First-principles data

At the PBE level, Ge₃C in Cm shows a conventional cell volume of 423.6 Å³, a number of atoms in the cell of 24 and a volume per atom of 17.65 Å³.

At the rSCAN level, TiAlSi in P3₂12 shows a cell volume V (9 atoms) of 137.0 Å³ and a volume per atom of 15.22 Å³.

According to r2SCAN+rVV10, Th4Ge3Bi in I4/mmm has a conventional cell volume (Z = 2) of 472.5 Å³ and a volume per atom of 29.53 Å³.

According to PBEsol, ZnCPN in Fdd2 has a unit-cell volume (Z = 16) of 1143 Å³.

According to PBEsol, strontium yttrate in Fd3̄m has a conventional cell volume of 916.7 Å³ and a number of formula units Z of 8.

According to PET-MAD-S 1.6 (machine-learned potential), MgLiTe₂ in Amm2 has a volume of the unit cell (Z = 2) of 227.9 Å³ and a volume per atom of 28.49 Å³.

At the r2SCAN level, KLaRe₂O₆ in Pmma shows a cell volume of 250.6 Å³ and a number of atoms in the cell of 20.

At the PBEsol level, Cu4Si2TeSe5 in Cm shows a volume of the unit cell of 506.7 Å³ and a number of formula units Z of 2.

According to PBE, titania in P3₁21 has a cell volume V of 181.1 Å³ and a number of formula units Z of 3.

According to HSE06, neodymium ferrite perovskite has a volume of the unit cell of 237.0 Å³ and a number of atoms in the cell of 20.

According to r2SCAN, KScSn₂O₆ in P4/mmm has a cell volume of 127.2 Å³ and a number of atoms in the cell of 10.

At the LDA level, LuScTe₂BrCl in Pmm2 shows a unit cell volume of 174.0 Å³ and a number of atoms in the cell of 6.